Compound, Symmetry, Case, Theory, Remark, Result
rhombohedral perovskite LaGaO3, -, "Zr dopant on a La site (Zr_La), defect formation energy minimized over growth conditions", r²SCAN with HSE06 band edges, further charges may be stable, ΔEf(q = +1) with the Fermi energy at the VBM -1.37 eV; ΔEf(q = -1) with the Fermi energy at the VBM 8.95 eV
LiV2O2F3, Cc, -, r²SCAN+U, -, electron effective mass mn* (density of states) 9.2 m0; effective conduction band density of states (300 K) 7e+20 cm⁻³; splitting between the lowest CB and the next like-spin CB 0.10 eV; mh* 12 m0; hole density-of-states effective mass 24 m0; effective density of states in the valence band at 300 K 2.9e+21 cm⁻³
Cu4 La3 Si4, "Immm, no. 71", -, r2SCAN, -, elastic tensor component C44 58.1 GPa; elastic tensor component C55 63.4 GPa; elastic tensor component C66 59.3 GPa
Cu5 Ni5 Ti2, "Pmmm, no. 47", "(1,1) superlattice", EAM (force field), -, Voigt–Reuss–Hill shear modulus 49.93 GPa; isotropic Young's modulus in the Voigt–Reuss–Hill (VRH) scheme 131.6 GPa; ν_VRH 0.318; polycrystalline longitudinal sound velocity 4.815 km/s; transverse sound velocity vt of the polycrystalline aggregate 2.490 km/s; θD^el 361.0 K
B2 Ba2 Ca1 O6, "C2/m, no. 12", temp. 300 K, r2SCAN, -, "single-grain lattice thermal conductivity κl (a axis, 100 nm grain) 2.5 W m⁻¹ K⁻¹; grain-interior phonon thermal conductivity parallel to b at 100 nm grain size 2.1 W m⁻¹ K⁻¹; grain-interior phonon thermal conductivity parallel to c at 100 nm grain size 1.7 W m⁻¹ K⁻¹"
TiNb5, Cmmm, -, r2SCAN, -, Ti 3d PDOS at EF (states/eV/Ti atom) 1.95; Nb 4d PDOS at EF (states/eV/Nb atom) 1.28
I-42d ZnSnAs2(110) on I-42d AgInS2(110), -, -, HSE06, not checked against measurements, valence band discontinuity ΔEv (positive if higher in the film) 0.96 eV; conduction band discontinuity ΔEc (positive if higher in the film) 0.17 eV
K1 Se2 V1, "P6_3/mmc, no. 194", -, r2SCAN, -, elastic constant C13 25.60 GPa; elastic constant C33 140.2 GPa; elastic constant C44 38.77 GPa; ν_VRH 0.226; polycrystalline longitudinal sound velocity 4.867 km/s; transverse sound velocity vt of the polycrystalline aggregate 2.897 km/s
I-42d CuInTe2(110) on F-43m AlSb(110), -, -, r²SCAN+rVV10, -, valence band discontinuity ΔEv (positive if higher in the film) 0.21 eV
Cs2 F6 Tl1 V1, "R-3m, no. 166", -, r²SCAN+U, -, "rate of change of the band gap with pressure -8.0 meV/GPa; calculated hydrostatic deformation potential of the gap (dE_g/dlnV) 0.32 eV; calculated volume deformation potential of the minimum direct band gap 0.27 eV; volume dependence of the magnetic moment, ∂ln m/∂ln V 0.01; bulk modulus of elasticity 40.8 GPa"
corundum (Al2O3), -, vacancy-Zn pair (Va_Al–Zn_Al), r2SCAN, Zn_Al–v_Al(-4) may not be converged; Zn_Al–v_Al can rearrange into a lower defect; v_Al can rearrange into a lower defect, "pair binding energy ((Zn_Al-Va_Al) (q = -4) formed from Zn_Al (q = -1) + Va_Al (q = -3), positive if bound) -1.07 eV"
Ca2 Ga1 Pt2, "C2/c, no. 15", "(101) surface, slab: large", RPBE, -, DFT-RPBE adsorption energy E_ads of O -1.09 eV
"cubic lanthanum monoselenide (100) grown on fcc copper(111), fit 2", -, -, r²SCAN+rVV10, -, W_sep 1.74 J/m^2; shortest distance across the interface 2.74 Å; work function difference (film minus the substrate) -2.69 eV
O6 Os1 Sr2, "P-3, no. 147", -, r²SCAN+D3(BJ), -, lowest zone-centre optic mode frequency (negative when imaginary) 72.20 cm⁻¹; ⟨ε∞⟩ 6.273; mean long-wavelength refractive index 2.505
Cl12 Mn1 V5, "C2/m, no. 12", -, r²SCAN+U+rVV10, -, ΔHf -1.62 eV/atom
Li2 Na1 Se4 Ta1, "P-42m, no. 111", -, HSE06, -, calculated minimum vertical gap between the valence and conduction bands 3.60 eV; bandgap calculated with spin–orbit coupling (SOC) 3.41 eV; calculated smallest direct gap including spin–orbit coupling (SOC) 3.57 eV
ZrTiVO, Immm, -, r2SCAN, -, K0 170 GPa
Ga3 H4 K4 Mn1 O12, "P-4, no. 81", -, r2SCAN, -, high-frequency dielectric constant ε∞ (r2SCAN) 2.82
Ni2 Sn1, "P6_3/mmc, no. 194", "(11-24) surface, non-spin-polarized", r2SCAN, -, surface energy per unit area 1.24 J/m^2
Bi1 Ca3 N1, "P6_3/mmc, no. 194", -, r²SCAN+rVV10, -, electron effective mass mn* (density of states) 0.19 m0; effective conduction band density of states (300 K) 2.1e+18 cm⁻³; energy of the next conduction band above the lowest one 0.30 eV; mh* 0.21 m0; hole density-of-states effective mass 0.25 m0; effective density of states in the valence band at 300 K 3.2e+18 cm⁻³
La3 Pd1 Pt1 Rh1 Sn3, "P-6, no. 174", -, r2SCAN, -, lanthanum electric field gradient (Vzz) 6.03 ×10²¹ V/m²; La quadrupolar asymmetry parameter ηQ 0.75; modulus of the lanthanum nuclear quadrupole coupling e²Qq/h 30.0 MHz; highest-frequency La NQR line 6.05 MHz; rhodium electric field gradient (Vzz) 2.88 ×10²¹ V/m²; Rh quadrupolar asymmetry parameter ηQ 0.00
Gd5 O12 Y3, "I2_12_12_1, no. 24", -, Boltzmann equation in r²SCAN, -, "fraction of the phonon thermal conductivity carried by interband tunneling at 300 K (r2SCAN BTE) 5.79 %; mean relative phonon linewidth at 300 K (BTE, r2SCAN) 1.47 %"
C1 Fe2 La1 Zn2, "P4/mmm, no. 123", in the LaRu2Zn2C lattice, HSE06, -, elastic constant C44 63.81 GPa; maximum spin magnetic moment on a single atom 2.979 μ_B
Sc3SnN2, P63/mmc, -, r2SCAN, -, shortest Sc–N distance 2.19 Å; shortest Sc–Sn distance 3.08 Å
F8 In1 Mo1 Na2, "Cmmm, no. 65", -, r²SCAN+U, -, ΔHf -2.88 eV/atom
Cu2 Fe1 S4 Sn1, "P-42m, no. 111", 119Sn Mössbauer effect, r2SCAN, -, δ(Sn) relative to CaSnO3 or SnO2 1.79 mm/s; quadrupole splitting (QS) at the Sn site -0.10 mm/s; Sn quadrupolar asymmetry parameter ηQ 0.00
Cs3RbTl2H6, P-3m1, -, r²SCAN+rVV10 shifted to the HSE06 gap, -, ordinary refractive index at 589 nm 2.28; refractive index along the c axis at 589 nm 2.23
vertical MoSeTe/molybdenum diselenide heterostructure of monolayers, -, -, r²SCAN+rVV10, -, binding energy between the layers 17.39 meV Å⁻²; van der Waals gap 3.737 Å; interface dipole (ID) -0.089 eV
SrCd2SnSi, I4mm, -, HSE06, -, calculated band gap 0.00 eV
Ag1 Pt1 Zn2, "Fm-3m, no. 225", -, r2SCAN, -, ε1 at 633 nm -16; imaginary part of the dielectric constant at a wavelength of 633 nm 3.1
ordered Ba0.5Sr1.5Cd2Bi2S, "Amm2, no. 38", under 1.5 GPa, r2SCAN, doubtful, density of states N(E) averaged over approximately EF ± 0.4 eV 0.294 states/eV per atom
As1 Ba1 Cs1 S4, "Pnma, no. 62", -, r²SCAN+rVV10, -, elastic tensor component C44 14.4 GPa; elastic tensor component C55 15.2 GPa; elastic tensor component C66 7.2 GPa